With r²SCAN, we obtain for the aluminum nitride AlN [No. 136] a second-order elastic constant C11 of 286 GPa, a second-order elastic constant C12 of 147 GPa, a second-order elastic constant C13 of 128 GPa, a second-order elastic constant C33 of 429 GPa, a second-order elastic constant C44 of 111 GPa and a second-order elastic constant C66 of 140 GPa.
Calculations on Sr3InN [Pm-3m] with r2SCAN+rVV10 yield a formation energy of -0.63 eV atom⁻¹.
Calculations on NbHfCN [I-4m2] with HSE06 yield a calculated E_g of 0.00 eV.
Calculations on the sodium thulium sulfide NaTmS2 [No. 166] with r2SCAN shifted to the HSE06 gap yield a n_∞ of 2.19, a high-frequency dielectric constant of 4.81, a refractive index at 589 nm of 2.29, a long-wavelength Δn of 0.107, a birefringence Δn at 589 nm of 0.131 and a constringence of 17.
With HSE06, we obtain for HfZr5N6 [C2/m] a calculated E_g of 0.00 eV.
Calculations on a native sulfur interstitial in cadmium beryllium sulfide Cd4BeS5 [No. 82] with r2SCAN with HSE06 band edges yield a transition level ε(2+/1+) measured from the VBM of 0.44 eV, a transition level ε(2+/1+) measured down from the CBM of 2.16 eV, a transition level ε(1+/0) measured from the VBM of 0.84 eV and a transition level ε(1+/0) measured down from the CBM of 1.75 eV.
With r²SCAN, we obtain for Co5Pt intermetallic [No. 123] a calculated E_g of 0.00 eV.
With r²SCAN, we obtain for the yttrium manganese germanide YMn2Ge2 [No. 139] a first moment of the normalized yttrium partial phonon density of states of 118 cm^-1, a first moment of the normalized manganese partial phonon density of states of 185 cm^-1 and a first moment of the normalized germanium partial phonon density of states of 171 cm^-1.
With r2SCAN+D4, we obtain for C2N2 [No. 61] (+2% biaxial strain in the (001) plane) a calculated E_g of 5.17 eV.
With r²SCAN, we obtain for C17H20ClN [No. 4] an E_g (r2SCAN, no SOC) of 3.78 eV.
Calculations on Al3In3PN5 [No. 156] with PBEsol yield a mean atomic volume of 14.1 Å^3/atom.
With r2SCAN+rVV10, we obtain for C9H8N2O [No. 2] an electron effective mass of 5.70 mₑ.
With r2SCAN+rVV10, we obtain for In2CuPSe2 [No. 119] an electron effective mass of 0.04 mₑ.
With r²SCAN, we obtain for the rubidium thallium cadmium fluoride RbTl2CdF5 [No. 71] a formation energy relative to the convex hull of 49 meV per atom, a cohesive energy per atom of 3.45 eV atom⁻¹, a crystallographic density D_x of 6.52 g/cm3 and a heat of formation with spin-orbit effects included of -2.251 eV atom⁻¹.
With TM, we obtain for the lead cadmium selenide PbCd2Se3 [No. 15] (remark: doubtful: it includes the strain energy of another functional's geometry) a formation energy of -0.52 eV atom⁻¹.
With PBEsol+DMFT, we obtain for TaNiCo4 [F-43m] (on the lattice of TaIrCo4) a max. long-lived d moment (PM state) of 0.488 μB, a maximum instantaneous local moment of a d shell of 1.510 μB and a quasiparticle mass renormalisation of 1.845.
Calculations on holes in RbSmS2 [R-3m] with HSE06 yield a Seebeck coefficient (1e+18 cm⁻³ doping, 900 K) of 735 μV/K, a Seebeck coefficient (1e+19 cm⁻³ doping, 900 K) of 537 μV/K, a Seebeck coefficient (1e+20 cm⁻³ doping, 900 K) of 342 μV/K and a Seebeck coefficient (1e+21 cm⁻³ doping, 900 K) of 173 μV/K.
Calculations on the titanium tantalum carbide TiTaC [No. 12] with r²SCAN yield a second-order elastic constant C44 of 190 GPa, a second-order elastic constant C55 of 148 GPa, a second-order elastic constant C66 of 138 GPa, a second-order elastic constant C15 of 40.2 GPa, a second-order elastic constant C25 of 18.6 GPa and a second-order elastic constant C35 of -53.4 GPa.
Calculations on the nickel gallium telluride Ni5Ga2Te4 [No. 164] with r2SCAN+rVV10 yield a (ρλ)_max (worst transport axis) of 32.4 ×10⁻¹⁶ Ω m².
With r²SCAN, we obtain for ZrVSn intermetallic [No. 139] a 4d-projected electron count per Zr site in the occupied bands of 3.1, a centre of gravity of the occupied Zr 4d states with respect to the Fermi energy of -1.74 eV, a 3d-projected electron count per V site in the occupied bands of 3.9, a centre of gravity of the occupied V 3d states with respect to the Fermi energy of -1.42 eV, a 5s-projected electron count per Sn site in the occupied bands of 1.3 and a centre of gravity of the occupied Sn 5s states with respect to the Fermi energy of -8.08 eV.
With r²SCAN, we obtain for Ca2La3Mg3 [Immm] a magnetic polarization J of 0.029 T and a degree of spin polarisation at the Fermi energy of 2 %.
With AMSET (r2SCAN's bands fitted to HSE06's, with spin-orbit coupling), we obtain for the lead sulfide PbS2 [No. 3] (temperature: 300, bands: hse06, carriers: holes, doping: 19) a Seebeck coefficient calculated with AMSET at 300 K and a hole concentration of 10¹⁹ cm⁻³ of 255 μV/K.
Calculations on FeNi4Rh intermetallic [No. 191] with r²SCAN yield a spectral reflectance R(λ) at 450 nm of 68 %, a spectral reflectance R(λ) at 550 nm of 66 %, a spectral reflectance R(λ) at 633 nm of 67 % and a spectral reflectance R(λ) at 650 nm of 68 %.
With r2SCAN+rVV10, we obtain for the lanthanum gold antimonide La2Au2Sb [No. 127] an unscreened Drude ħω_p of 3.49 eV, a lowest of the three principal unscreened plasma energies of 3.41 eV, a lowest-energy plasmon of 12.65 eV, a plasmonic FOM (−Re ε/Im ε) at 633 nm of 0.26, a solar absorptivity of the opaque material of 44 % and a daylight transmission at 10 nm thickness of 30 %.
Calculations on Cu5Au2Zn [I4/mmm] with r²SCAN yield an ε_2^inter(0.5 eV) of 61, an ε_2^inter(0.75 eV) of 26, an ε_2^inter(1 eV) of 19, an ε_2^inter(1.25 eV) of 10, an ε_2^inter(1.5 eV) of 5.6 and an ε_2^inter(2 eV) of 4.9.
Calculations on Ca4SbAsO [I4mm] with r²SCAN yield a k²_max (thickness-shear mode) of 2.7 %, a maximum effective transverse piezoelectric coefficient e_31,f of 0.33 C/m² and a (e_31,f²/ε)_max of 0.66 GPa.
Calculations on C24H16Cl2CuN2O4 [No. 2] with r2SCAN+rVV10 yield a spin splitting between the valence band edges of 0.49 eV and a width of the fully spin-polarized energy window above the CBM of 0.03 eV.
With r²SCAN, we obtain for Mg2Ga5 intermetallic [No. 12] a second-order elastic constant C46 of -0.2 GPa.
Calculations on the rubidium potassium zinc telluride RbKZnTe [No. 216] with r²SCAN yield an arithmetic mean of the Voigt and Reuss shear moduli of 8.69 GPa, a Hill-averaged Young's modulus of 21.89 GPa, a C11 of 23.15 GPa, a C12 of 11.26 GPa and a C44 of 11.20 GPa.
With r2SCAN shifted to the HSE06 gap, we obtain for ScYGdSbO7 [No. 74] a direct-transition absorption onset at α = 1 × 10⁴ cm⁻¹ of 5.15 eV, a calculated absorption onset relative to the band gap of 0.39 eV, a direct-transition absorption onset at α = 10 × 10⁴ cm⁻¹ of 6.00 eV, a direct optical absorption coefficient α at λ = 589 nm of 0.00 per μm and a theoretical maximum power conversion efficiency of a 0.5 μm thick solar cell from direct absorption of 0.0 %.
With the study of a defect in DD-RSH-CAM (with r2SCAN's lattice and size correction), we obtain for a bromine interstitial defect in 4H-SiC [No. 186] a DD-RSH-CAM donor ionization energy of 0.54 eV, a defect acceptor level above the VBM (DD-RSH-CAM) of 2.82 eV and a min(E_T − E_V, E_C − E_T) for the deepest defect level in DD-RSH-CAM of 0.54 eV.
With r²SCAN, we obtain for Hf3ZrCo2 [Pmc21] a real part of the relative permittivity at 633 nm of 6.1 and an imaginary permittivity ε″ at 633 nm of 21.